Mn3NiPt12 (space group P4/mmm) by r2SCAN+SOC → spin part of the magnetisation 0.78 T
Sr3Ge4Si2 (space group C2/m) by r²SCAN → intensity reflection coefficient at 450 nm 45 %, intensity reflection coefficient at 550 nm 38 %, intensity reflection coefficient at 633 nm 39 %, intensity reflection coefficient at 650 nm 39 %